DFT results

Task: estimate the r²SCAN result for AgCo2Se4 (space group Fd-3m) (remark: metallic, and in good metals electrons carry most of the heat).
Answer: B/G 3.85, longitudinal sound velocity 4.30 km/s, transverse wave speed c_T 1.89 km/s, Debye velocity 2.13 km/s, Debye temp. 238 K and minimum lattice thermal conductivity 0.63 W/(m·K)

Q: What does r²SCAN give for CrPt2Cu (space group P4/mmm, no. 123) (remark: metallic, and in good metals electrons carry most of the heat)?
A: The B/G is 2.29, the longitudinal sound velocity is 4.67 km/s, the transverse wave speed c_T is 2.45 km/s, the Debye velocity is 2.75 km/s, the Debye temp. is 339 K and the minimum lattice thermal conductivity is 0.92 W/(m·K).

Q: What does r²SCAN give for a (010)-oriented surface of Ag2SeO4 (space group Fddd, no. 70) (top layer 2 O, then Ag)?
A: The isotropic surface stress f (tensile positive) is 1.2 N/m.

Q: What does r²SCAN give for SrNi9P5 (space group P6_3/mmc, no. 194)?
A: The N(E_F) is 0.54 per eV per atom.

Q: What does HSE06+SOC give for n-type carriers in wurtz-stannite Cu2CdSiS4?
A: The maximum power factor divided by relaxation time at 300 K is 2.0 ×10¹⁰ W/(m K² s), the maximum power factor divided by relaxation time at 600 K is 5.4 ×10¹⁰ W/(m K² s) and the maximum power factor divided by relaxation time at 900 K is 11 ×10¹⁰ W/(m K² s).

Task: estimate the r²SCAN result for RaGeF6 (space group F-43m, no. 216).
Answer: density ρ 4.85 g/cm3, energy relative to competing phases 60 meV atom⁻¹ and E_coh 4.62 eV per atom

Q: What does r²SCAN give for MgIn2SnAs4 (space group I-42m, no. 121) ((001) in-plane biaxial strain of +1.5%)?
A: The minimum optical phonon frequency ω_min at the Γ point (imaginary modes negative) is 62.52 1/cm.

Task: estimate the r²SCAN result for ScGe (space group Cmcm, no. 63) (at a temperature of 300 K) (remark: metallic, and in good metals electrons carry most of the heat; the lattice part leaves out scattering by electrons, so may be too high).
Answer: Wiedemann–Franz electronic thermal conductivity at 300 K 34 W/(m·K), lattice thermal conductivity κ_L in the a direction 19 W/(m·K), κ_L,b 12 W/(m·K) and c-axis lattice thermal conductivity 20 W/(m·K)

Task: estimate the r²SCAN result for Pd2Zn3Al2 (space group C2/m, no. 12).
Answer: ρλ along the worst axis 21.1 ×10⁻¹⁶ Ω m²

Task: estimate the HSE result for a (100)-oriented surface of Ga2SnO4 (space group Ama2, no. 40) (top layer O, then Ga, from the bulk band edges).
Answer: surface electron affinity 2.80 eV

Task: estimate the r²SCAN result for celsian (BaAl2Si2O8) (at a temperature of 300 K).
Answer: median heat-carrier MFP 7.2 nm, median v_g of heat-carrying phonons 2.4 km/s and median relaxation time τ of the heat carriers 3.7 ps

Task: estimate the DD-r2SCANH with spin-orbit coupling result for MnHfO4(AsO4) (space group P2_1/m, no. 11).
Answer: calculated energy band gap 4.30 eV